{"compound": "CdHgTe2", "system": "(001) film, thickness t ≈ 12 Å (ordered-cell indices), S substitution at the outermost Te sites", "method": "HSE12s", "electron affinity χ [eV]": 4.1}
{"compound": "SrZrO3", "space_group": "Pnma", "system": "(010) surface, ending in SrO over O, from the bulk band edges", "method": "r2SCAN meta-GGA", "surface electron affinity χ [eV]": 0.1}
{"compound": "Cu2WO5", "space_group": "C2/m", "system": "(10-1) surface, ending in O over O, from the bulk band edges", "method": "HSE06 hybrid DFT", "surface electron affinity χ [eV]": 4.8}
{"compound": "CuInTeS", "space_group": "I212121", "system": "(101) surface, ending in S over In, from the bulk band edges", "method": "r²SCAN+rVV10", "surface electron affinity χ [eV]": 5.1}
{"compound": "BaSrAs2", "space_group": "P-62m", "system": "(11-20) face, terminated by a half layer of Sr over 2 Ba, from the bulk band edges", "method": "r²SCAN+rVV10", "surface electron affinity χ [eV]": 2.1}
{"compound": "YZr2F11", "space_group": "Ibam", "system": "(100) surface, ending in F (out of ZrF) over 2 F, Zr (out of ZrF) and 2 F, from the bulk band edges", "method": "r2SCAN meta-GGA", "surface electron affinity χ [eV]": 4.6}
{"compound": "SrV4O10", "space_group": "P-1", "system": "(010) face, terminated by VO2 over O, from the bulk band edges", "method": "r²SCAN+U", "surface electron affinity χ [eV]": 4.6}
{"compound": "ScInS3", "system": "neutral S vacancy defect (v_S) (next to 1 In and 2 Sc) in a sheet, 20-site supercell", "method": "BLYP", "remark": "doubtful", "electron affinity χ [eV]": 4.4}
{"compound": "CdZn3S3Te", "space_group": "Cm", "system": "(010) face, slab thickness = 5.9 Å", "method": "HSE06 hybrid DFT", "surface electron affinity χ [eV]": 3.2}
{"compound": "KIO2F2", "space_group": "Pca21", "system": "(100) face, slab thickness = 4.1 Å", "method": "r²SCAN+D4", "surface electron affinity χ [eV]": 2.6}
{"compound": "PbAt2", "system": "sheet, bilayer, one layer rotated by 180°, At directly above Pb", "method": "PBEsol+SOC", "electron affinity χ [eV]": 4.3}
{"compound": "La2ReO5", "space_group": "I4/m", "system": "(100) face, slab thickness = 8.9 Å", "method": "vdW-DF2", "surface electron affinity χ [eV]": 2.1}